r²SCAN+rVV10 with dielectric-dependent hybrid r²SCAN band edges predicts that the tetragonal AgGaS₂(101)/tetragonal CuAlSe₂(101) heterojunction (remark: not checked against measurements) has a valence band offset (AgGaS₂ relative to CuAlSe₂) of -0.70 eV and a conduction band offset (AgGaS₂ relative to CuAlSe₂) of -0.61 eV.

r²SCAN+rVV10 with HSE06 band edges gives the orthorhombic CaNb₂O₄(010)/rhombohedral Al₄C₃(0001) heterojunction a valence band offset (CaNb₂O₄ relative to Al₄C₃) of 2.21 eV and a conduction band offset (CaNb₂O₄ relative to Al₄C₃) of 2.16 eV.